HSE06 hybrid DFT predicts that CuInSn (space group P42/mmc) has a unit cell volume of 130.3 Å³ and a number of atoms in the cell of 6.
mBEEF predicts that NaGaIn2I6 (space group R-3) has a conventional cell volume (hexagonal axes, Z = 3) of 1231 Å³ and a volume per atom of 41.02 Å³.
DFT (PBEsol) gives Co6CuNi5 (space group Immm) a volume of the conventional unit cell of 251.2 Å³, a number of formula units Z of 2 and a volume per atom of 10.47 Å³.
DFT (PBEsol) predicts that RbInBiH (space group P3m1) has a conventional cell volume (Z = 1) of 120.6 Å³.